We ran r²SCAN on V(Hf)[0] in ordered Hf2Sn0.5Ge0.5 in P4/mcc, #124 (24-atom simulation cell) and found that its average outward breathing displacement of the defect's nearest neighbours is -0.171 angstrom and its largest displacement magnitude among host-lattice atoms is 0.278 angstrom.
We ran r²SCAN on V(Sr)[0] in SrHfZr2N4 in R3m, #160 (32-atom simulation cell) and found that its average outward breathing displacement of the defect's nearest neighbours is 0.083 angstrom and its largest displacement magnitude among host-lattice atoms is 0.091 angstrom.
When Zn(Ag)[0] (11-fold site) in MgAg5Zn in P4/mmm, #123 (28-atom simulation cell) is calculated with r²SCAN, the average outward breathing displacement of the defect's nearest neighbours is -0.024 angstrom and the largest displacement magnitude among host-lattice atoms is 0.071 angstrom.
When a neutral Te vacancy (site 1 of 2) in Sc6Te3SeS2 in C2/m (36-atom cell) is calculated with r²SCAN, the average outward breathing displacement of the defect's nearest neighbours is -0.011 angstrom and the largest displacement magnitude among host-lattice atoms is 0.052 angstrom.
When Ba(Sr)[0] in BaSrPdAl in R3m, #160 (28-atom simulation cell) is calculated with r²SCAN, the average outward breathing displacement of the defect's nearest neighbours is 0.008 angstrom and the largest displacement magnitude among host-lattice atoms is 0.030 angstrom.
When V(Si)[0] in A15 W3Si (32-atom simulation cell) is calculated with r²SCAN, the average outward breathing displacement of the defect's nearest neighbours is -0.037 angstrom and the largest displacement magnitude among host-lattice atoms is 0.039 angstrom.
We ran r²SCAN on Nb(Ti)[0] (site 3 of 3) in Ti3NbAl2C2 in P3m1, #156 (32-atom simulation cell) and found that its average outward breathing displacement of the defect's nearest neighbours is 0.016 angstrom and its largest displacement magnitude among host-lattice atoms is 0.029 angstrom.
We ran r²SCAN on V(Pd)[0] (next to 2 Ir and 10 Pd) in IrPd7 in Fm-3m, #225 (32-atom simulation cell) and found that its average outward breathing displacement of the defect's nearest neighbours is -0.048 angstrom and its largest displacement magnitude among host-lattice atoms is 0.077 angstrom.
We ran r²SCAN on a neutral Mg vacancy (site 2 of 3) in Mg3Cd3S2Se4 in Cm (36-atom cell) and found that its average outward breathing displacement of the defect's nearest neighbours is -0.030 angstrom and its largest displacement magnitude among host-lattice atoms is 0.179 angstrom.
We ran r²SCAN on v(Ta)[0] (site 2 of 5) in Ta5VCN5 in P3m1, #156 (48-atom simulation cell) and found that its average outward breathing displacement of the defect's nearest neighbours is 0.071 angstrom and its largest displacement magnitude among host-lattice atoms is 0.168 angstrom.
When a neutral O vacancy (2-fold site) in Sr3Ta2O8 in R-3m (52-atom cell) is calculated with r²SCAN, the average outward breathing displacement of the defect's nearest neighbours is 0.044 angstrom and the largest displacement magnitude among host-lattice atoms is 0.481 angstrom.
When a neutral Ta vacancy (3-fold site) in Ta4IrC2 in P21/m (28-atom cell) is calculated with r²SCAN, the average outward breathing displacement of the defect's nearest neighbours is 0.039 angstrom and the largest displacement magnitude among host-lattice atoms is 0.146 angstrom.
When a neutral Sb vacancy (site 1 of 2) in In5AsSb4 in C2/m (30-atom cell) is calculated with PBEsol, the average outward breathing displacement of the defect's nearest neighbours is 0.136 angstrom and the largest displacement magnitude among host-lattice atoms is 0.149 angstrom.
We ran r²SCAN on V(Bi)[0] (site 2 of 3) in MgBi4O8 in P-1, #2 (26-atom simulation cell) and found that its average outward breathing displacement of the defect's nearest neighbours is 0.230 angstrom and its largest displacement magnitude among host-lattice atoms is 0.427 angstrom.
We ran r2SCAN+D3(BJ) on V(C)[0] (2-fold site) in H8CdC4N6S4 in P-1, #2 (46-atom simulation cell) and found that its average outward breathing displacement of the defect's nearest neighbours is -0.080 angstrom and its largest displacement magnitude among host-lattice atoms is 1.175 angstrom.
We ran r²SCAN on V(B)[0] (site 4 of 6) in Na3B20 in Cmmm, #65 (46-atom simulation cell) and found that its average outward breathing displacement of the defect's nearest neighbours is 0.036 angstrom and its largest displacement magnitude among host-lattice atoms is 0.221 angstrom.
When V(Pd)[0] (site 3 of 3) in RhPd3Ge4 in Pm, #6 (32-atom simulation cell) is calculated with r²SCAN (remark: doubtful: the result may have an error that comes from the set-up or the analysis), the average outward breathing displacement of the defect's nearest neighbours is -0.053 angstrom.
When V(As)[0] (site 2 of 2) in Ga6AlP5As2 in Cm, #8 (42-atom simulation cell) is calculated with HSE06, the average outward breathing displacement of the defect's nearest neighbours is -0.177 angstrom and the largest displacement magnitude among host-lattice atoms is 0.518 angstrom.
When Al(Ga)[0] (next to 1 As and 3 P) in Ga3Al5P4As4 in R3m, #160 (48-atom simulation cell) is calculated with r²SCAN, the average outward breathing displacement of the defect's nearest neighbours is 0.000 angstrom and the largest displacement magnitude among host-lattice atoms is 0.003 angstrom.
When Zr(Hf)[0] (next to 1 C and 5 N) in HfZrCN in P4mm, #99 (48-atom simulation cell) is calculated with r²SCAN, the average outward breathing displacement of the defect's nearest neighbours is 0.033 angstrom and the largest displacement magnitude among host-lattice atoms is 0.037 angstrom.
When V(W)[0] (site 2 of 3) in W3Rh5 in Amm2, #38 (32-atom simulation cell) is calculated with r²SCAN, the average outward breathing displacement of the defect's nearest neighbours is -0.030 angstrom and the largest displacement magnitude among host-lattice atoms is 0.071 angstrom.
When V(Ir)[0] in ZrTaIr2 in P4/mmm, #123 (32-atom simulation cell) is calculated with r²SCAN, the average outward breathing displacement of the defect's nearest neighbours is -0.020 angstrom and the largest displacement magnitude among host-lattice atoms is 0.246 angstrom.
We ran r²SCAN on a neutral vanadium antisite on the Cr site (next to 8 Cr) in V3Cr5 in Im-3m, #229 (32-atom simulation cell) and found that its average outward breathing displacement of the defect's nearest neighbours is 0.024 angstrom and its largest displacement magnitude among host-lattice atoms is 0.024 angstrom.